Calculated properties

Q: What does r²SCAN give for Ta10Ga6N (P-31m)?
A: The per-atom electron population of the occupied Ta(5d) states is 3.9, the occupied Ta 5d band centre relative to E_F is -2.42 eV, the per-atom electron population of the occupied Ga(4s) states is 1.0, the occupied Ga 4s band centre relative to E_F is -7.40 eV, the per-atom electron population of the occupied Ga(4p) states is 2.4 and the occupied Ga 4p band centre relative to E_F is -3.15 eV.

Task: estimate the r²SCAN result for La2Pd2Al (Immm).
Answer: per-atom electron population of the occupied La(5d) states 2.1, occupied La 5d band centre relative to E_F -2.13 eV, per-atom electron population of the occupied La(4f) states 0.2, occupied La 4f band centre relative to E_F -1.89 eV, per-atom electron population of the occupied Pd(4d) states 9.2 and occupied Pd 4d band centre relative to E_F -3.43 eV

Task: estimate the r²SCAN result for Tc2O5 (C2/c).
Answer: per-atom electron population of the occupied Tc(4d) states 4.6, occupied Tc 4d band centre relative to E_F -4.61 eV, per-atom electron population of the occupied O(2p) states 4.7 and occupied O 2p band centre relative to E_F -4.86 eV

Q: What does r2SCAN+U+rVV10 give for Rb2CrBr2Cl2 (Cmce)?
A: The per-atom electron population of the occupied Rb(4p) states is 6.0, the Rb 4p-band center vs. VBM (occupied states) is -10.86 eV, the per-atom electron population of the occupied Cr(3d) states is 4.6, the Cr 3d-band center vs. VBM (occupied states) is -2.07 eV, the per-atom electron population of the occupied Br(4p) states is 5.7 and the Br 4p-band center vs. VBM (occupied states) is -2.87 eV.

Q: What does r²SCAN give for Np3ZrP4 (Cmmm)?
A: The per-atom electron population of the occupied Np(6d) states is 2.4, the per-atom electron population of the occupied Np(5f) states is 4.1, the occupied Np 5f band centre relative to E_F is -0.99 eV, the per-atom electron population of the occupied Zr(4d) states is 2.8, the occupied Zr 4d band centre relative to E_F is -2.83 eV and the per-atom electron population of the occupied P(3p) states is 3.6.

Q: What does r²SCAN give for Rb4Mo5O15(SeO3)2·2H2O (C2)?
A: The per-atom electron population of the occupied Se(4p) states is 2.1, the Se 4p-band center vs. VBM (occupied states) is -4.73 eV, the per-atom electron population of the occupied O(2p) states is 4.8 and the O 2p-band center vs. VBM (occupied states) is -2.49 eV.

Task: estimate the r2SCAN+rVV10 result for Ba2AsTe5 (Cm).
Answer: per-atom electron population of the occupied Ba(5p) states 6.0, occupied Ba 5p band centre relative to E_F -13.80 eV, per-atom electron population of the occupied As(4s) states 1.9, occupied As 4s band centre relative to E_F -11.18 eV, per-atom electron population of the occupied As(4p) states 3.2 and occupied As 4p band centre relative to E_F -3.97 eV

Task: estimate the r2SCAN+rVV10 result for AuS2Br2 (P-1).
Answer: per-atom electron population of the occupied Au(5d) states 9.3, Au 5d-band center vs. VBM (occupied states) -4.14 eV, per-atom electron population of the occupied S(3p) states 4.1, per-atom electron population of the occupied Br(4p) states 5.3 and Br 4p-band center vs. VBM (occupied states) -2.49 eV

Task: estimate the r2SCAN+rVV10 result for Hg2SnF6 (P-1).
Answer: per-atom electron population of the occupied F(2p) states 5.7 and F 2p-band center vs. VBM (occupied states) -3.52 eV

Task: estimate the r2SCAN+rVV10 result for Cs2CdZnSb2 (Ibam).
Answer: per-atom electron population of the occupied Sb(5s) states 1.8, occupied Sb 5s band centre relative to E_F -8.83 eV, per-atom electron population of the occupied Sb(5p) states 4.6 and occupied Sb 5p band centre relative to E_F -1.88 eV

Q: What does r2SCAN+rVV10 give for Ba2Te2S5 (P-1)?
A: The per-atom electron population of the occupied Ba(5p) states is 6.0, the Ba 5p-band center vs. VBM (occupied states) is -12.64 eV, the per-atom electron population of the occupied Te(5s) states is 1.8, the Te 5s-band center vs. VBM (occupied states) is -11.82 eV, the per-atom electron population of the occupied Te(5p) states is 3.5 and the per-atom electron population of the occupied S(3p) states is 4.9.

Task: estimate the r2SCAN+rVV10 result for Ba2ZnSnN (P2_1/m).
Answer: per-atom electron population of the occupied Ba(5p) states 6.0, occupied Ba 5p band centre relative to E_F -13.02 eV, per-atom electron population of the occupied Zn(3d) states 9.9, occupied Zn 3d band centre relative to E_F -6.97 eV, per-atom electron population of the occupied Sn(5s) states 1.7 and occupied Sn 5s band centre relative to E_F -6.65 eV

Q: What does r2SCAN+U give for Zn2FeAl3O8 (R-3m)?
A: The per-atom electron population of the occupied O(2p) states is 5.2 and the O 2p-band center vs. VBM (occupied states) is -3.27 eV.

Task: estimate the r2SCAN+U result for LiTl2Pu3O12 (C2/m).
Answer: per-atom electron population of the occupied Pu(5f) states 4.8, Pu 5f-band center vs. VBM (occupied states) -2.17 eV, per-atom electron population of the occupied O(2p) states 4.4 and O 2p-band center vs. VBM (occupied states) -2.52 eV

Q: What does r²SCAN give for Sc3Ni2In (P4/mmm)?
A: The per-atom electron population of the occupied In(5p) states is 2.5 and the occupied In 5p band centre relative to E_F is -2.62 eV.

Q: What does r²SCAN give for Cu2Al3 (P-3m1)?
A: The per-atom electron population of the occupied Cu(3d) states is 9.7, the occupied Cu 3d band centre relative to E_F is -4.77 eV, the per-atom electron population of the occupied Al(3p) states is 2.4 and the occupied Al 3p band centre relative to E_F is -4.37 eV.

Q: What does r²SCAN give for La5RhSn2 (Pbam)?
A: The per-atom electron population of the occupied Sn(5s) states is 1.4, the occupied Sn 5s band centre relative to E_F is -6.98 eV, the per-atom electron population of the occupied Sn(5p) states is 3.0 and the occupied Sn 5p band centre relative to E_F is -1.60 eV.

Q: What does r²SCAN give for Zr2CuAl3 (P63/mmc)?
A: The per-atom electron population of the occupied Zr(4d) states is 3.2, the occupied Zr 4d band centre relative to E_F is -1.67 eV, the per-atom electron population of the occupied Cu(3d) states is 9.7, the occupied Cu 3d band centre relative to E_F is -3.52 eV, the per-atom electron population of the occupied Al(3p) states is 2.4 and the occupied Al 3p band centre relative to E_F is -3.25 eV.

Q: What does r²SCAN give for LiPbLuSe3 (C2/m)?
A: The per-atom electron population of the occupied Se(4p) states is 4.8 and the Se 4p-band center vs. VBM (occupied states) is -2.07 eV.

Q: What does r²SCAN give for Y5Ga2Te (I4/mcm)?
A: The per-atom electron population of the occupied Y(4d) states is 2.1, the occupied Y 4d band centre relative to E_F is -1.60 eV, the per-atom electron population of the occupied Ga(4s) states is 1.1, the occupied Ga 4s band centre relative to E_F is -6.23 eV, the per-atom electron population of the occupied Ga(4p) states is 2.5 and the occupied Ga 4p band centre relative to E_F is -1.63 eV.

Task: estimate the r2SCAN+rVV10 result for Ba6Se5 (C2/m).
Answer: per-atom electron population of the occupied Ba(5p) states 6.0, occupied Ba 5p band centre relative to E_F -14.68 eV, per-atom electron population of the occupied Se(4p) states 5.4 and occupied Se 4p band centre relative to E_F -3.62 eV

Q: What does r2SCAN+rVV10 give for ordered La2Se2.5S0.5 (Immm)?
A: The per-atom electron population of the occupied La(5d) states is 1.7, the per-atom electron population of the occupied La(4f) states is 0.2, the La 4f-band center vs. VBM (occupied states) is -0.98 eV, the per-atom electron population of the occupied Se(4p) states is 4.7, the Se 4p-band center vs. VBM (occupied states) is -1.33 eV and the per-atom electron population of the occupied S(3p) states is 4.8.

Q: What does r²SCAN give for BaPd5Si3 (Cmcm)?
A: The per-atom electron population of the occupied Ba(5p) states is 6.0, the occupied Ba 5p band centre relative to E_F is -13.33 eV, the per-atom electron population of the occupied Pd(4d) states is 9.3, the occupied Pd 4d band centre relative to E_F is -3.60 eV, the per-atom electron population of the occupied Si(3p) states is 2.9 and the occupied Si 3p band centre relative to E_F is -3.55 eV.

Task: estimate the r²SCAN result for Ca2Pt2Si3 (Cmcm).
Answer: per-atom electron population of the occupied Pt(5d) states 9.1, occupied Pt 5d band centre relative to E_F -3.73 eV, per-atom electron population of the occupied Si(3p) states 3.2 and occupied Si 3p band centre relative to E_F -3.43 eV

Task: estimate the r2SCAN+rVV10 result for Sc4Bi2SbSe (P2/m).
Answer: per-atom electron population of the occupied Sb(5s) states 1.6, occupied Sb 5s band centre relative to E_F -10.03 eV, per-atom electron population of the occupied Sb(5p) states 4.0, occupied Sb 5p band centre relative to E_F -3.12 eV, per-atom electron population of the occupied Se(4p) states 4.8 and occupied Se 4p band centre relative to E_F -4.87 eV

Q: What does r2SCAN+U give for BaErMn2O5 (P4/nmm)?
A: The per-atom electron population of the occupied O(2p) states is 5.1 and the occupied O 2p band centre relative to E_F is -4.20 eV.

Q: What does r²SCAN give for CaNi9Si2 (I4_1/amd)?
A: The per-atom electron population of the occupied Ni(3d) states is 8.9, the occupied Ni 3d band centre relative to E_F is -1.92 eV, the per-atom electron population of the occupied Si(3p) states is 3.1 and the occupied Si 3p band centre relative to E_F is -4.75 eV.

Q: What does r²SCAN give for Ba2AgAu4Zn3 (P-4m2)?
A: The per-atom electron population of the occupied Zn(3d) states is 10 and the occupied Zn 3d band centre relative to E_F is -7.51 eV.

Task: estimate the r²SCAN result for La2Ni2SbAs (P-6m2).
Answer: per-atom electron population of the occupied La(5d) states 2.1, occupied La 5d band centre relative to E_F -2.64 eV, per-atom electron population of the occupied La(4f) states 0.2, occupied La 4f band centre relative to E_F -1.79 eV, per-atom electron population of the occupied Ni(3d) states 9.0 and occupied Ni 3d band centre relative to E_F -1.68 eV

Task: estimate the r2SCAN+rVV10 result for RhBi4Te (C2/c).
Answer: per-atom electron population of the occupied Te(5s) states 1.9, occupied Te 5s band centre relative to E_F -11.11 eV, per-atom electron population of the occupied Te(5p) states 4.3 and occupied Te 5p band centre relative to E_F -2.70 eV

Task: estimate the r²SCAN result for Sc5RuAl4 (P4/mmm).
Answer: per-atom electron population of the occupied Sc(3d) states 1.9, occupied Sc 3d band centre relative to E_F -1.87 eV, per-atom electron population of the occupied Ru(4d) states 7.4, occupied Ru 4d band centre relative to E_F -2.16 eV, per-atom electron population of the occupied Al(3p) states 2.4 and occupied Al 3p band centre relative to E_F -2.58 eV

Task: estimate the r²SCAN result for YAl3O6 (C2/c).
Answer: per-atom electron population of the occupied Y(4d) states 1.1, Y 4d-band center vs. VBM (occupied states) -2.76 eV, per-atom electron population of the occupied Al(3p) states 0.7, Al 3p-band center vs. VBM (occupied states) -3.55 eV, per-atom electron population of the occupied O(2p) states 5.1 and O 2p-band center vs. VBM (occupied states) -2.40 eV